Computed values

Ti3SiO8 (C222, no. 21) was studied in PET-MAD-S 1.6 (machine-learned potential), where its unit-cell volume equals 254.2 Å³ and its number of atoms in the cell equals 24.
Within r²SCAN, YZr2Sn (Cmcm, no. 63) is found to have a unit cell volume of 411.8 Å³ and a number of formula units Z of 4.
MnTaO3F (P41, no. 76) was studied in r2SCAN+U, where its unit cell volume equals 291.8 Å³ and its number of atoms in the cell equals 24.
C15 NbCr2 (Fd-3m, no. 227) was studied in DFT-LDA, where its unit cell volume (24 atoms) equals 317.2 Å³ and its volume per atom equals 13.22 Å³.
NaMnOF3 (P21, no. 4) was studied in PBE+U, where its conventional cell volume (12 atoms) equals 147.2 Å³ and its volume per atom equals 12.27 Å³.
Ta4Al2C5 (P-3m1, no. 164) was studied in GGA-PBEsol, where its unit-cell volume equals 125.1 Å³, its number of formula units Z equals 1 and its volume per atom equals 11.37 Å³.
Within HSE, Rb2PdF3Cl (Amm2, no. 38) is found to have a unit cell volume of 329.6 Å³ and a number of formula units Z of 2.
Within PET-OMAD-S (machine-learned potential), Sc2Se3 (C2/c, no. 15) is found to have a volume of the unit cell (20 atoms) of 463.5 Å³ and a volume per atom of 23.17 Å³.
Within PET-OMAD-S (machine-learned potential), Ta2AsP3 (P1, no. 1) is found to have a volume of the unit cell of 96.71 Å³ and a number of formula units Z of 1.
Mg2CdHg4Te7 (R3m, no. 160) was studied in GGA-PBEsol, where its unit-cell volume (hexagonal axes, 42 atoms) equals 1433 Å³.
Within r²SCAN, YTaRu4Sn2 (I41/amd, no. 141) is found to have a conventional cell volume (Z = 4) of 536.0 Å³.
Within PET-OMat-S (machine-learned potential), BaCdSn2Se4 (C2/m, no. 12) is found to have a conventional cell volume of 482.4 Å³ and a number of atoms in the cell of 16.